Calculated properties

formula	space group	functional	result	expt.
VCu3Te3S	R3m	HSE	calculated minimum direct band gap 1.50 eV; calculated band gap in the presence of spin-orbit coupling 0.99 eV; calculated min. direct gap (incl. SOC) 1.50 eV	-
URb2Cl5	Pnma	HSE	calculated minimum direct band gap 3.29 eV	-
Ta3Ti5Ba3NaO21	Cmc21	HSE	calculated minimum direct band gap 3.86 eV	-
HfRb3S3	C2/m	HSE	calculated minimum direct band gap 0.96 eV; calculated band gap in the presence of spin-orbit coupling 0.74 eV; calculated min. direct gap (incl. SOC) 0.96 eV	-
KPbMnCl5	C2/c	HSE	calculated minimum direct band gap 4.85 eV; calculated band gap in the presence of spin-orbit coupling 4.08 eV	-
C18H30Br2N6O8	P-1	HSE	calculated minimum direct band gap 2.94 eV; calculated band gap in the presence of spin-orbit coupling 2.94 eV	-
Rb3Nb2AsSe11	Cc	r2SCAN0	calculated minimum direct band gap 2.96 eV	-
BaUO4	Pbcm	r2SCANh	calculated minimum direct band gap 3.45 eV; ρ 7.55 g/cm³	density 7.56 g/cm³ (orthorhombic, 298 K)